Calculated properties

Si32.9Ca8.2O28.2N30.6 glass | r2SCAN+rVV10 (remark: a learned potential made the glass; this method failed its lab check; its conductivities tend to be low) | Allen–Feldman κ at 600 K 1.26 W m⁻¹ K⁻¹
amorphous Si52N34H14 at 2.393 g/cm³ | r2SCAN+rVV10 (remark: a learned potential made the glass; this method failed its lab check; its conductivities tend to be low) | Allen–Feldman κ at 100 K 0.383 W m⁻¹ K⁻¹ | Allen–Feldman κ at 150 K 0.562 W m⁻¹ K⁻¹ | Allen–Feldman κ at 200 K 0.684 W m⁻¹ K⁻¹ | Allen–Feldman κ at 250 K 0.768 W m⁻¹ K⁻¹ | Allen–Feldman κ at 400 K 0.903 W m⁻¹ K⁻¹ | Allen–Feldman κ at 500 K 0.946 W m⁻¹ K⁻¹
IZO glass (In:Zn = 92:8) | r2SCAN+rVV10 (remark: a learned potential made the glass; this method failed its lab check; its conductivities tend to be low) | Allen–Feldman κ at 100 K 0.450 W m⁻¹ K⁻¹ | Allen–Feldman κ at 150 K 0.587 W m⁻¹ K⁻¹ | Allen–Feldman κ at 200 K 0.682 W m⁻¹ K⁻¹ | Allen–Feldman κ at 250 K 0.746 W m⁻¹ K⁻¹ | Allen–Feldman κ at 400 K 0.841 W m⁻¹ K⁻¹ | Allen–Feldman κ at 500 K 0.868 W m⁻¹ K⁻¹
amorphous Ta87La7Hf6 oxide | r2SCAN+rVV10 (remark: a learned potential made the glass; this method failed its lab check; its conductivities tend to be low) | Allen–Feldman κ at 600 K 0.796 W m⁻¹ K⁻¹
amorphous Hf71Al19Zr10 oxynitride with 26% N | r2SCAN+rVV10 (remark: a learned potential made the glass; this method failed its lab check; its conductivities tend to be low) | Allen–Feldman κ at 600 K 0.989 W m⁻¹ K⁻¹
amorphous Sb40Se32Te28 | r2SCAN+rVV10 (remark: a learned potential made the glass; this method failed its lab check; its conductivities tend to be low) | Allen–Feldman κ at 100 K 0.153 W m⁻¹ K⁻¹ | Allen–Feldman κ at 150 K 0.161 W m⁻¹ K⁻¹ | Allen–Feldman κ at 200 K 0.164 W m⁻¹ K⁻¹ | Allen–Feldman κ at 250 K 0.166 W m⁻¹ K⁻¹ | Allen–Feldman κ at 400 K 0.168 W m⁻¹ K⁻¹ | Allen–Feldman κ at 500 K 0.168 W m⁻¹ K⁻¹
amorphous As49Ge21Te20S10 | r2SCAN+rVV10 (remark: a learned potential made the glass; this method failed its lab check; its conductivities tend to be low) | Allen–Feldman κ at 100 K 0.143 W m⁻¹ K⁻¹ | Allen–Feldman κ at 150 K 0.152 W m⁻¹ K⁻¹ | Allen–Feldman κ at 200 K 0.156 W m⁻¹ K⁻¹ | Allen–Feldman κ at 250 K 0.158 W m⁻¹ K⁻¹ | Allen–Feldman κ at 400 K 0.160 W m⁻¹ K⁻¹ | Allen–Feldman κ at 500 K 0.160 W m⁻¹ K⁻¹
(Zr0.61Si0.39)O2 glass | r2SCAN+rVV10 (remark: a learned potential made the glass; this method failed its lab check; its conductivities tend to be low) | Allen–Feldman κ at 600 K 1.00 W m⁻¹ K⁻¹
germanium tantalum zirconium tellurium oxide glass (Ge0.59Ta0.31Zr0.05Te0.05O2.155) | r2SCAN+rVV10 (remark: a learned potential made the glass; this method failed its lab check; its conductivities tend to be low) | Allen–Feldman κ at 100 K 0.349 W m⁻¹ K⁻¹ | Allen–Feldman κ at 150 K 0.451 W m⁻¹ K⁻¹ | Allen–Feldman κ at 200 K 0.519 W m⁻¹ K⁻¹ | Allen–Feldman κ at 250 K 0.568 W m⁻¹ K⁻¹ | Allen–Feldman κ at 400 K 0.653 W m⁻¹ K⁻¹ | Allen–Feldman κ at 500 K 0.683 W m⁻¹ K⁻¹
Ti/Si-doped HfO2 glass (12 cation % Ti and 11 cation % Si) | r2SCAN+rVV10 (remark: a learned potential made the glass; this method failed its lab check; its conductivities tend to be low) | Allen–Feldman κ at 600 K 0.954 W m⁻¹ K⁻¹
Ge-Te-As glass (39 at.% Te and 20 at.% As, balance Ge) | r2SCAN+rVV10 (remark: a learned potential made the glass; this method failed its lab check; its conductivities tend to be low) | Allen–Feldman κ at 100 K 0.150 W m⁻¹ K⁻¹ | Allen–Feldman κ at 150 K 0.158 W m⁻¹ K⁻¹ | Allen–Feldman κ at 200 K 0.161 W m⁻¹ K⁻¹ | Allen–Feldman κ at 250 K 0.163 W m⁻¹ K⁻¹ | Allen–Feldman κ at 400 K 0.165 W m⁻¹ K⁻¹ | Allen–Feldman κ at 500 K 0.165 W m⁻¹ K⁻¹
amorphous In65Hf24Zr11 oxide | r2SCAN+rVV10 (remark: a learned potential made the glass; this method failed its lab check; its conductivities tend to be low) | Allen–Feldman κ at 600 K 0.924 W m⁻¹ K⁻¹